Crystal & Symmetry & Method & Result \\
\hline
CSi7 & Cm & HSE & unit cell volume (Z = 2) 275.8 Å³; volume per atom 17.24 Å³ \\
wurtzite AlAs & P63mc & r²SCAN & unit cell volume (Z = 2) 91.55 Å³; volume per atom 22.89 Å³ \\
RhTeI & C2/m & r2SCAN+D4 & unit-cell volume 338.8 Å³; number of atoms in the cell 12 \\
Zr2Zn2GaSn & P-6m2 & GGA-PBEsol & volume of the unit cell 107.6 Å³; number of atoms in the cell 6; volume per atom 17.94 Å³ \\
Ba2NiReO6 & Fm-3m & r²SCAN & unit cell volume 520.8 Å³; number of atoms in the cell 40; volume per atom 13.02 Å³ \\
In4CuO7 & C2/m & GGA-PBEsol & cell volume V 327.1 Å³; number of formula units Z 2 \\
HgZnTe2 & R3m & Stillinger-Weber (force field) & volume of the unit cell (hexagonal axes) 370.6 Å³; number of formula units Z 3 \\
CuPt-ordered Ga2SbAs & - & r2SCAN+rVV10 & unit cell volume (hexagonal axes) 305.6 Å³; number of formula units Z 3; volume per atom 25.47 Å³ \\
NbW4Mo2 & Fmm2 & GGA-PBEsol & conventional cell volume (28 atoms) 442.7 Å³ \\
Pb5SSe2Te2 & R-3m & GGA-PBEsol & unit cell volume (hexagonal axes) 891.4 Å³; number of formula units Z 3 \\
Mg3ZnGe4O12 & C2 & GGA-PBE & volume of the conventional unit cell 454.5 Å³; number of atoms in the cell 40 \\
CsLiB2C14 & P-6m2 & r²SCAN & unit-cell volume 217.6 Å³; number of formula units Z 1 \\
Ti3Si & Pm-3n & GGA-PBEsol & unit cell volume 120.4 Å³; number of formula units Z 2 \\
SnGeO4 & Pmn2_1 & PET-OMAD-S (machine-learned potential) & cell volume 129.3 Å³; number of atoms in the cell 12 \\
Rb2SeCl4I2 & I4/mmm & PET-MAD-S 1.6 (machine-learned potential) & volume of the unit cell (18 atoms) 602.2 Å³; volume per atom 33.45 Å³ \\
Ti8W3Rh5 & Pm-3m & r²SCAN & unit cell volume 240.0 Å³; number of formula units Z 1 \\